Calculations on Mo4TeS7 (R3m, No. 160) with GFN1-xTB (tight binding) (remark: doubtful: it relaxed to a cell whose proportions differ from the given one's by over 8%) yield a mean atomic volume of 18.3 Å^3/atom. With DFT-HSE06, we obtain for K2C2O4 (Pbam, No. 55) an ε∞ of 2.29, a refractive index of 1.51, a double refraction of 0.166, an electronic zero-frequency reflectivity R(0) of 0.042 and an electronic polarizability volume of 8.14 Å³ per formula unit. Calculations on Fe2P-type MnFeP with DFT-r2SCAN yield a mean atomic volume of 11.5 Å^3/atom. Calculations on Zr3Pd2PtGa3 (P-6, No. 174) with DFT-r2SCAN yield a 450 nm reflectance of 49 %, a 550 nm reflectance of 56 %, a 633 nm reflectance of 55 % and a 650 nm reflectance of 56 %. Calculations on K3Ta3O6(BO3)2 (P-62m, No. 189) with DFT-r2SCAN yield a conduction-band Fröhlich electron–phonon coupling constant of 2.55, a polaronic binding energy of a conduction electron of 199 meV, an electron polaron effective mass of 1.1 m_0, an αh of 7.60 and a mean polar LO phonon energy of 75 meV. With HSE06 + spin-orbit coupling, we obtain for holes in Li3As (P63/mmc, No. 194) a Seebeck coefficient at room temperature and a carrier concentration of 1e+18 cm⁻³ of 442 μV/K, a Seebeck coefficient at room temperature and a carrier concentration of 1e+19 cm⁻³ of 252 μV/K, a Seebeck coefficient at room temperature and a carrier concentration of 1e+20 cm⁻³ of 109 μV/K and a Seebeck coefficient at room temperature and a carrier concentration of 1e+21 cm⁻³ of 44 μV/K. Calculations on TiWO4(001) surface (Cmcm, No. 63) with r2SCAN+rVV10 yield a surface energy of 1.46 J m-2. With DFT-r2SCAN, we obtain for La2YFe9 (R-3m) an average atomic basin volume of lanthanum from Bader analysis of 21.1 Å³, an average atomic basin volume of yttrium from Bader analysis of 15.1 Å³ and an average atomic basin volume of iron from Bader analysis of 15.5 Å³. With DFT-HSE06, we obtain for Mg on Ti's site next to N on O's site in anatase TiO2 (I41/amd) (remark: Mg_Ti–N_O(+5) has rearranged away from the named sites; Mg_Ti–N_O(+5) may not be converged) a pair binding energy (EF at midgap, positive if bound) of 1.87 eV. Calculations on LaYPdCu (Amm2, No. 38) with DFT-r2SCAN yield an absolute value of the nuclear quadrupole coupling constant of copper of 25.2 MHz and a highest-frequency Cu NQR line of 13.7 MHz. With DFT-r2SCAN, we obtain for RbH3P2O6 (P-1, No. 2) a 44 component of the elastic stiffness tensor in Voigt notation of 6.3 GPa, a 55 component of the elastic stiffness tensor in Voigt notation of 12.1 GPa, a 66 component of the elastic stiffness tensor in Voigt notation of 13.5 GPa, a 14 component of the elastic stiffness tensor in Voigt notation of 1.2 GPa, a 15 component of the elastic stiffness tensor in Voigt notation of -5.6 GPa and a 16 component of the elastic stiffness tensor in Voigt notation of -3.0 GPa. Calculations on Hf2Co7 (Fmmm) with DFT-r2SCAN yield a normalized volume derivative of the magnetic moment, (V/M)(dM/dV) of 0.98. Calculations on Fr2KTlBr6 (Fm-3m, No. 225) with r2SCAN+rVV10 shifted to the HSE06 gap yield a coefficient of direct absorption for 589 nm light of 0.00 per μm and an ideal solar cell efficiency η (thickness L = 0.5 μm, direct absorption) of 5.2 %. Calculations on Na4Ca2TiP4 (Cc, No. 9) with r2SCAN shifted to the HSE06 gap yield a refractive index extrapolated to infinite wavelength of 2.57, an ε∞ of 6.59, a refractive index at a wavelength of 589 nm of 3.01, a long-wavelength Δn of 0.059, a 589 nm birefringence of 0.107 and a threshold energy for direct absorption of 1 per micrometer of 2.34 eV. With r2SCAN + spin-orbit coupling, we obtain for ScNbO4 (C2/c, No. 15) a valence-band spin splitting of 0.00 meV, a valence-band spin-splitting coefficient α of 0.00 eV Å, a spin-splitting energy ΔE (CB) of 0.00 meV and a spin-splitting coefficient α for conduction electrons of 0.00 eV Å. Calculations on Ba6Se3SCl2 (C2/m, No. 12) with r2SCAN+rVV10 yield an EFG Vzz (S) of -0.97 ×10²¹ V/m², a η of the EFG at S of 0.01, an absolute value of the nuclear quadrupole coupling constant of sulfur of 1.63 MHz, a highest-frequency S NQR line of 0.814 MHz, an EFG Vzz (Cl) of -0.73 ×10²¹ V/m² and a η of the EFG at Cl of 0.06. With DFT-r2SCAN, we obtain for RbSnIO6 (P6322, No. 182) a bulk modulus K of 53 GPa. With DFT-r2SCAN, we obtain for ferroelectric LiNbO3 (+2.4% [0001] uniaxial strain, lateral dimensions fixed) an E_strained − E_unstrained of 4.436 meV atom⁻¹ and a uniaxial stress σ (positive in tension) of 5.495 GPa. With r2SCAN+rVV10, we obtain for C10H8IN3NiO (C2/m, No. 12) a calculated energy band gap of 1.85 eV. Calculations on Sr2IrIn8 (P4/mmm, No. 123) with DFT-r2SCAN yield an average partial charge on strontium by Bader partitioning of 1.24 e, an average partial charge on iridium by Bader partitioning of -1.37 e and an average partial charge on indium by Bader partitioning of -0.14 e. Calculations on BaSnBiTaO6 (Cm) with DFT-r2SCAN yield a calculated density of 7.599 g cm⁻³, an average distance from each atom to its closest neighbor of 2.094 Å, an a-axis lattice constant of 10.01 Å, a lattice parameter b of 6.005 Å, a cell length c of 6.439 Å and a conventional unit-cell parameter β of 123.1 degrees. With r2SCAN+D3(BJ), we obtain for a sulfur substitutional on selenium (SSe) (site 3 of 4) in AsSe2 (C2/m, No. 12) (substitution level 1/24) an a-axis lattice constant of 15.60 Å, a lattice parameter b of 3.839 Å, a cell length c of 12.00 Å, a mean distance between the dopant and the closest atom of 2.220 Å and a per-atom volume change ΔV/V0 of -0.620 %. With DFT-PBEsol, we obtain for MnCo3 (P63/mmc, No. 194) ((0001) biaxial strain, ε = +1%) an out-of-plane strain ε⊥ for the (0001) orientation of -0.577 %. With DFT-HSE06, we obtain for WRuCo2 (I-4m2) (remark: doubtful) a mean atomic volume of 13.0 Å^3/atom.